{"formula": "NpBr4", "sg": "P2/c", "xc": "r2SCAN+rVV10 shifted to the HSE06 gap", "calculated optical absorption onset relative to E_g [eV]": 0.11, "absorption threshold for vertical transitions at α = 10 μm⁻¹ [eV]": 3.70, "absorption coefficient at 589 nm from direct transitions [per μm]": 0.00, "ideal solar cell efficiency η (thickness L = 0.5 μm, direct absorption) [%]": 13.5}
{"formula": "Fr₅AuO₂Te", "sg": "P4/mmm", "xc": "r2SCAN+rVV10 shifted to the HSE06 gap", "calculated optical absorption onset relative to E_g [eV]": 1.07, "absorption threshold for vertical transitions at α = 10 μm⁻¹ [eV]": 3.33, "absorption coefficient at 589 nm from direct transitions [per μm]": 0.023, "ideal solar cell efficiency η (thickness L = 0.5 μm, direct absorption) [%]": 6.0}
{"formula": "KAmNb₄O₁₂", "sg": "Amm2", "xc": "r2SCAN shifted to the HSE06 gap", "calculated optical absorption onset relative to E_g [eV]": 1.01, "absorption threshold for vertical transitions at α = 10 μm⁻¹ [eV]": 5.09, "absorption coefficient at 589 nm from direct transitions [per μm]": 0.00, "ideal solar cell efficiency η (thickness L = 0.5 μm, direct absorption) [%]": 2.9}
{"formula": "C8H10N4O4S", "sg": "P-1", "xc": "r2SCAN+rVV10 shifted to the HSE06 gap", "calculated optical absorption onset relative to E_g [eV]": 0.13, "absorption threshold for vertical transitions at α = 10 μm⁻¹ [eV]": 3.60, "absorption coefficient at 589 nm from direct transitions [per μm]": 0.00, "ideal solar cell efficiency η (thickness L = 0.5 μm, direct absorption) [%]": 9.7}